First-principles data

ScPd2Zn2 [C2/m, No. 12]
functional: r2SCAN meta-GGA
R at λ = 450 nm: 43 %
R at λ = 550 nm: 55 %
R at λ = 633 nm: 60 %
R at λ = 650 nm: 60 %

MgHf2N3 [Pnma]
functional: r2SCAN meta-GGA
Bader partial charge averaged over Mg sites: 1.72 e
Bader partial charge averaged over Hf sites: 2.20 e
Bader partial charge averaged over N sites: -2.04 e

TiCo3B [Pm-3m, No. 221]
functional: MACE-MPA-0 (machine-learned potential)
remark: without LO-TO splitting
highest optical phonon frequency at Γ: 706 cm^-1

amorphous HfSiO4, Ti on Hf's site
functional: HSE06 hybrid DFT
remark: this method missed its lab check; a learned potential made the glass
σ[ε_vert(+1→0) − E_VBM] over sites: 0.35 eV
σ[ε_vert(0→-1) − E_VBM] over sites: 0.38 eV
σ[ε_vert(-1→0) − E_VBM] over sites: 0.31 eV
σ[ε_vert(-2→-1) − E_VBM] over sites: 0.26 eV

Y2Ru3Ga [P63/mmc]
functional: r2SCAN meta-GGA
bulk resistivity times mean free path along the axis where the product is largest: 22.5 ×10⁻¹⁶ Ω m²
spin polarization P of the electric current: -9 %

Mn3N [P6_322, No. 182]
functional: r2SCAN meta-GGA
shear modulus: 77 GPa
elastic modulus: 181 GPa

Lu2WO6 [P2_12_12_1, No. 19]
functional: r2SCAN with HSE06 band edges
remark: only lower bounds
n-type doping limit below the CBM: 0.48 eV

Cr3Mo3Sn2 [R-3, No. 148]
functional: r2SCAN meta-GGA
cell volume per atom: 15.1 Å³/atom